Simulation summary

At the r²SCAN level, BaTiGe<sub>3</sub>O<sub>9</sub> (space group P-6c2) shows an elastic tensor component C<sub>11</sub> of 160 GPa, an elastic tensor component C<sub>12</sub> of 61.0 GPa, an elastic tensor component C<sub>13</sub> of 80.0 GPa, an elastic tensor component C<sub>33</sub> of 203 GPa and an elastic tensor component C<sub>44</sub> of 44.1 GPa.
According to r²SCAN, Zr<sub>2</sub>TaMo<sub>3</sub> (space group R-3m) has a Fermi-level density of states of 0.60 per eV per atom.
According to r²SCAN, Y<sub>2</sub>CoRhAl (space group Imm2) (remark: The state that began with all its spins parallel has lost its moments, and lies 25 meV per spin above this order in r2SCAN, which is far less than parallel spins do in the model. So its spins don't follow the model, and none of these values can be relied on) has a Weiss temperature of -259 K.
At the r2SCAN+rVV10 level, the 2D heterostructure InSe/BiITe shows an interlayer binding energy per unit area of 11.45 meV Å⁻², an interface spacing of 3.587 Å and an interface dipole potential step of 0.03 eV.
According to GGA-PBEsol, BaSrBi10 (space group C2/m) (+4.5% shear strain between [010] and [100]) has a density of states N(E) averaged over approximately E<sub>F</sub> ± 0.4 eV of 0.521 states/eV per atom and a shear stress τ of 0.545 GPa.
According to rVV10, Bi<sub>As</sub> in As<sub>2</sub>Te<sub>3</sub> (space group P-1) (substitution level 1/18) has a substitution energy of -0.38 eV.
According to r2SCAN with HSE06 band edges, N on O's site in CaMgSi2O6 (space group C2/c) (site 8f at 0.15 0.49 0.43) has an emission FWHM at 300 K for electron capture in charge state 0 of 0.84 eV.
At the r2SCAN+U level, a (01-12)-oriented surface of MoTeO<sub>6</sub> (space group R-3) (on: cation) shows an adsorption energy for H<sub>2</sub>O bound to a cationic metal or metalloid centre of -1.03 eV, an adsorption energy for NH<sub>3</sub> bound to a cationic metal or metalloid centre of -1.52 eV and an adsorption energy difference (H<sub>2</sub>O minus NH<sub>3</sub>) at a metal or metalloid cation site of 0.50 eV.
According to r2SCAN+rVV10, Be<sub>2</sub>(AsO<sub>4</sub>)(OH)·2H<sub>2</sub>O (space group P2<sub>1</sub>/c) (remark: without LO-TO splitting) has an ω<sub>max</sub>(Γ) of 3762 cm-1.
At the r2SCAN+rVV10 level, a (0001)-oriented surface of Ca<sub>4</sub>MgTe<sub>5</sub> (space group R-3m) (outermost layer a half-occupied layer of Mg, subsurface Te) shows an offset of occupied surface levels above the VB edge of 0.17 eV and an azimuthally averaged tensile surface stress of -1.1 N/m.
At the HSE level, ReSTe (space group F-43m) shows a theoretical direct gap E<sub>g</sub>,dir of 1.143 eV.
According to r²SCAN, a (100)-oriented surface of cubic Ni<sub>4</sub>N (remark: on the Ni side of (100), next to Ni) has a kinetic barrier to dissociation of surface-bound H<sub>2</sub>O with the r2SCAN meta-GGA of 0.50 eV, a r2SCAN final-state (FS) energy of H<sub>2</sub>O split into neighbouring adsorbates of -1.52 eV and a H<sub>2</sub>O dissociation TS energy (r2SCAN) of -0.24 eV.
At the r²SCAN level, ThHfFe2H6 (space group R-3m) shows a m<sub>n</sub>* parallel to the (001) plane of 1.7 m₀ and an electron effective mass along c of 5.1 m₀.
According to HSE, NiMoO<sub>4</sub>·H<sub>2</sub>O (space group C2/c) has a max. abs. magnetic moment per Ni atom (within atomic spheres) of 1.71 μ_B.
According to r²SCAN, Mg<sub>6</sub>GaBi (space group Amm2) (remark: metallic, and in good metals electrons carry most of the heat) has a ratio of bulk to shear moduli (K/G) of 3.08, a longitudinal wave velocity of 3.98 km s⁻¹, a transverse sound velocity of 1.90 km s⁻¹, a Debye velocity of 2.13 km s⁻¹, a Debye temperature of 225 K and a minimum lattice thermal conductivity of 0.54 W m-1 K-1.
At the the learned potential PET-MAD, at its own relaxed structure and not DFT's level, La<sub>3</sub>Si<sub>4</sub> (space group P-4m2) shows a MLIP-relaxed volume of 23.76 Å^3/atom, an E<sub>f</sub> (MLIP energies, MLIP-relaxed geometries) of -0.768 eV per atom and an energy relative to competing phases from a machine-learning potential at its own optimized geometries of 18 meV per atom.